Calculated properties

Q: What does r2SCAN with HSE06 band edges give for the Sb vacancy (V_{Sb}) in Y3Cu3Sb4 [I-43d]?
A: The acceptor ionization energy (0/−) is 0.27 eV and the Ec − ε(0/−) is 0.36 eV.

Q: What does r2SCAN+rVV10 give for MgGa2Te4 [I-4]?
A: The energy separation between the two highest valence bands is 0.00 eV.

Q: What does r2SCAN+rVV10 give for Ta2Se [P4/nmm]?
A: The one-dimensional rms displacement of Ta atoms at 298 K is 0.065 Å and the one-dimensional rms displacement of Se atoms at 298 K is 0.076 Å.

Q: What does r2SCAN with HSE06 band edges give for interstitial O in ZrGeO4 [I41/a] (in the growth that favours it most)?
A: The defect formation energy at mid-gap is 3.32 eV.

Task: estimate the r2SCAN+rVV10 result for interstitial F in Cd2ZnTe2Se [Cmc21] (remark: may include the filling of a band).
Answer: binding energy of a single interstitial F atom 1.98 eV

Task: estimate the r²SCAN result for a (0001) slab of YPt2Sn [P63/mmc] (terminated by a half-occupied layer of Pt over Y).
Answer: E_vac − EF 3.55 eV

Task: estimate the r²SCAN result for Mg2Y6GaSi3 [I4mm].
Answer: density of electronic states g(E) within roughly 0.4 eV on either side of the Fermi level 0.718 states/eV per atom and frequency of the highest optical mode at Γ in the computed cell 244.1 cm⁻¹

Q: What does BEEF-vdW give for YPd3Al2 [P6/mmm]?
A: The lowest zone-center optical phonon frequency (negative if imaginary) is -35.51 cm⁻¹.

Q: What does r²SCAN give for LiCu2BP2O8(OH)2 [C2/c]?
A: The average phonon frequency of the Li atoms is 309 cm⁻¹, the average phonon frequency of the Cu atoms is 199 cm⁻¹, the average phonon frequency of the H atoms is 1690 cm⁻¹, the average phonon frequency of the B atoms is 846 cm⁻¹, the average phonon frequency of the P atoms is 638 cm⁻¹ and the average phonon frequency of the O atoms is 529 cm⁻¹.

Q: What does r2SCAN+rVV10 give for nickel(II) telluride (NiTe) [R-3m] (remark: metallic, and in good metals electrons carry most of the heat)?
A: The bulk modulus divided by modulus of rigidity is 2.17, the speed of sound (longitudinal) is 3.23 km s⁻¹, the transverse wave speed cT is 1.72 km s⁻¹, the average sound velocity is 1.93 km s⁻¹, the Debye temperature is 208 K and the minimal lattice thermal conductivity (k_min) is 0.49 W/m·K.

Task: estimate the r²SCAN result for the yttrium 3d core state in cubic yttrium(III) oxide [Ia-3] (reference: yttrium, in space group 194).
Answer: core-level binding energy referenced to the VBM 154.54 eV, BE shift -1.26 eV, initial-state BE shift -3.72 eV and core-level shift due to final-state effects 2.46 eV

Q: What does r2SCAN with HSE06 band edges give for N substituting for O (N_{O}) in MgCdO2 [R3m] (lattice site 3a (0 0 0.89), growth environment most favourable for its incorporation)?
A: The defect formation energy at mid-gap is 3.41 eV.

Task: estimate the r²SCAN result for chromium carbodiimide (Cr2(CN2)3) [R-3c].
Answer: bulk modulus divided by modulus of rigidity 2.24, speed of sound (longitudinal) 7.49 km s⁻¹, transverse wave speed cT 3.96 km s⁻¹, average sound velocity 4.42 km s⁻¹, Debye temperature 591 K and minimal lattice thermal conductivity (k_min) 1.7 W/m·K

Task: estimate the r²SCAN result for Pd15ZnBi4 [P4/mmm].
Answer: cell volume per atom 16.7 Å3/atom

Q: What does DD-RSH-CAM give for interstitial H (H_{i}) in BiGaTe [Cm]?
A: The ε(+/−) − Ev is 0.94 eV and the Ec − ε(+/−) is 0.66 eV.

Q: What does r2SCAN+U+rVV10 give for CeMnCl6 [C2/m]?
A: The convex hull distance ΔE_hull is 43 meV atom⁻¹ and the density is 3.18 g/cm3.